Computed values

With GGA-PBEsol, we obtain for BaSrMn₄O₆ in C2/m, No. 12 (remark: another spin order may be lower) a total magnetic moment of 17.48 μB per formula unit. Calculations on GePN₃ in Cc, No. 9 with r²SCAN yield a total magnetic moment per formula unit of 0.00 μB. Calculations on Mg₂MnIBr₅ in Cm, No. 8 with HSE (remark: another spin order may be lower) yield a net magnetic moment of 5.00 μB/formula unit. Calculations on LaFe₂P₂ in I4/mmm, No. 139 with GGA-PBEsol yield a magnetic moment of 0.00 μB/formula unit. Calculations on SrSn₃S₄ in Cm, No. 8 with r²SCAN+rVV10 yield a total spin moment per formula unit of 0.00 μB. Calculations on TbNiC2 in Amm2 with PBEsol+U (remark: other calculations of this phase find no net moment) yield a magnetic moment of 6.16 μB/formula unit. Calculations on WMoS4 in Cm with r²SCAN+rVV10 yield a magnetic moment of 0.00 μB/formula unit. With r²SCAN, we obtain for Ni₃Cu₁₃ in Amm2, No. 38 a net moment of 0.00 μB/formula unit. Calculations on Hf₂AlSi₂ in P4/mbm, No. 127 with r²SCAN yield a net moment of 0.00 μB/formula unit. With GGA-PBEsol, we obtain for PtFe in P6̄m2, No. 187 (remark: another spin order may be lower) a net moment per formula unit of 3.11 μB. Calculations on Ba₂LaRuO₆ in R3̄, No. 148 with r²SCAN+SOC (remark: other calculations of this phase find no net moment) yield a total magnetic moment per formula unit of 2.99 μB. With r²SCAN, we obtain for Cs₃Sc₂Sb₃ in C2/m, No. 12 a magnetic moment per formula unit of 0.00 μB. With GGA-PBEsol, we obtain for RbCeS₂ in R3̄m, No. 166 a net moment of 1.0 μB/formula unit. Calculations on Fe₆SnSb₃ in P6₃/m, No. 176 with r²SCAN yield a total spin moment of 16.34 μB per formula unit. With PW91, we obtain for MnFe in Pm3̄m, No. 221 (remark: other calculations of this phase find no net moment) a net magnetic moment of 2.94 μB per formula unit. Calculations on La₃YNi₂Ti₂O₁₂ in P1̄, No. 2 with r²SCAN yield a total magnetic moment of 0.00 μB/formula unit. Calculations on CuFe₂Se₄ in Fd3̄m, No. 227 with r²SCAN (remark: other calculations of this phase find no net moment) yield a total magnetic moment per formula unit of 2.77 Bohr magnetons. With r²SCAN, we obtain for LiScS₂ in Cm, No. 8 a magnetic moment per formula unit of 0.00 μB. With r²SCAN+U, we obtain for CuHfO₃ in P2₁/c, No. 14 (remark: the magnetic order is undecided) a total magnetic moment per formula unit of 1.0 μB. With HSE, we obtain for ilmenite-type ZnSnO3 in R-3 a net moment per formula unit of 0.00 μB. With r²SCAN, we obtain for Pt₂Au₄In in I4/mmm, No. 139 a total magnetic moment of 0.00 μB/formula unit. With GGA-PBE, we obtain for FePt₆C₃ in Cm, No. 8 (remark: another spin order may be lower) a total magnetic moment per formula unit of 2.31 μB. With r²SCAN, we obtain for Zr₅Fe in C2/m, No. 12 a total magnetic moment per formula unit of 0.00 μB. With r²SCAN, we obtain for LiMgGa2 in P42/mnm a total magnetic moment of 0.00 μB per formula unit. Calculations on Fe₂Ru₃Al in Cmmm, No. 65 with r²SCAN yield a magnetic moment per formula unit of 0.00 μB. With r²SCAN, we obtain for SrSbO₃ in P2₁/c, No. 14 a total magnetic moment per formula unit of 0.00 Bohr magnetons. With r²SCAN, we obtain for La₂MgMnO₆ in P2₁/c, No. 14 a total magnetic moment per formula unit of 0.00 Bohr magnetons. With PBE0, we obtain for cubic BaF2 in Fm-3m a total spin moment of 0.00 μB per formula unit. With vdW-DF3-opt2, we obtain for KTlO in C2/m, No. 12 a magnetic moment of 0.00 μB/formula unit. Calculations on KLaMoO₄ in P4/nmm, No. 129 with AM05+U (remark: another spin order may be lower) yield a net moment of 1.88 μB/formula unit. Calculations on Tl₂MgMnBr₆ in P2₁/c, No. 14 with r²SCAN+U+rVV10 yield a total spin moment per formula unit of 0.00 μB. With r²SCAN, we obtain for Os₂GeSi in P2₁, No. 4 a magnetic moment of 0.00 μB/formula unit.